Computed values

Mg₃MnTe₄ (Pmn2₁, no. 31); r²SCAN+rVV10 shifted to the HSE06 gap; long-wavelength refractive index: 2.29; ε∞: 5.23; n at 589 nm: 2.42; long-wavelength Δn: 0.018; birefringence value (Δn) at λ = 589 nm: 0.023; constringence: 13
MgCdCl₄ (C2/m, no. 12); r²SCAN+rVV10 shifted to the HSE06 gap; long-wavelength refractive index: 1.78; ε∞: 3.16; n at 589 nm: 1.80; long-wavelength Δn: 0.044; birefringence value (Δn) at λ = 589 nm: 0.047; constringence: 43
tetragonal bismuth cobaltate (P4mm, no. 99); r²SCAN+U shifted to the HSE06 gap; long-wavelength refractive index: 2.38; ε∞: 5.66; n at 589 nm: 2.52; long-wavelength Δn: 0.101; birefringence value (Δn) at λ = 589 nm: 0.138; constringence: 12
BaMgNiH₄ (P2₁3, no. 198); r²SCAN shifted to the HSE06 gap; long-wavelength refractive index: 2.45; ε∞: 6.02; n at 589 nm: 2.76; photon energy at which the direct absorption coefficient reaches 1 μm⁻¹: 2.64 eV; calculated absorption onset energy minus bandgap: 0.20 eV; photon energy at which the direct absorption coefficient reaches 10 μm⁻¹: 2.81 eV